First-principles data

formula & symmetry & system & method & result & experiment \\
\hline
Be2 F5 Rb1 & C2, no. 5 & +3% shear, axes [010] and [100] & r²SCAN & lowest optical phonon frequency at Γ (imaginary shown as negative) 57.02 1/cm; mean electronic dielectric constant ε_∞ 1.841; zero-frequency electronic refractive index (directional average) 1.357 & unstrained Be2 F5 Rb1 (phase not stated): refractive index = 1.332 (mean index) \\
Al5 Cu1 Zr1 & P4/mmm, no. 123 & - & HISS & lowest optical phonon frequency at Γ (imaginary shown as negative) 140.4 1/cm & - \\
In7 N3 Sb4 & R3, no. 146 & at 4 GPa & PET-OMAD-S (machine-learned potential) & lowest optical phonon frequency at Γ (imaginary shown as negative) 31.51 1/cm & - \\
Si3C & Imm2 & -4.5% biaxial strain in the (001) plane, other dimensions held & Tersoff (force field) & lowest optical phonon frequency at Γ (imaginary shown as negative) 160.2 1/cm & - \\
Pb1 Pt2 Si1 Ti2 & R3m, no. 160 & - & PET-OMat-S (machine-learned potential) & lowest optical phonon frequency at Γ (imaginary shown as negative) 73.41 1/cm & - \\
Ba2 Cu1 I1 O2 & R-3m, no. 166 & - & r²SCAN & lowest optical phonon frequency at Γ (imaginary shown as negative) 43.57 1/cm; κ_l,avg (300 K) 3.770 W/m·K; lattice thermal conductivity perpendicular to the c axis at 300 K 4.077 W/m·K; c-axis κ_lat at 300 K 3.157 W/m·K; κ_l,avg (300 K, no isotope scattering) 3.785 W/m·K & - \\
Ge4S7O & P1 & - & r²SCAN & lowest optical phonon frequency at Γ (imaginary shown as negative) 48.46 1/cm & - \\
CsRbHCl & R3m & +1.6% biaxial strain in the (0001) plane & PET-OMat-S (machine-learned potential) & lowest optical phonon frequency at Γ (imaginary shown as negative) 47.69 1/cm & - \\